Calculated properties

compound  space group  method  result
PbGeSi₄N₈  I4̄, #82  r²SCAN  unit-cell volume (Z = 2) 306.3 Å³
AlZnV₄C₂  P6̄m2, #187  PET-OMat-S (machine-learned potential)  unit-cell volume (Z = 1) 96.18 Å³
Zr₄PS₅  F222, #22  r²SCAN  unit-cell volume 1665 Å³; number of formula units Z 8
SnHfO₄  Pmma, #51  PET-OMAD-S (machine-learned potential)  unit-cell volume 242.6 Å³; number of formula units Z 2
terbium(III) hydride  Fm3̄m, #225  r²SCAN  unit-cell volume 138.6 Å³; number of atoms in the cell 16
Sn₃SiO₈  Cmmm, #65  SevenNet-0 (machine-learned potential)  unit-cell volume (24 atoms) 272.5 Å³; volume per atom 11.35 Å³
cubic perovskite calcium metastannate  -  RPBE  unit-cell volume 70.19 Å³; number of formula units Z 1
AlKOS  Cmce, #64  r2SCAN+rVV10  unit-cell volume (32 atoms) 669.4 Å³; volume per atom 20.92 Å³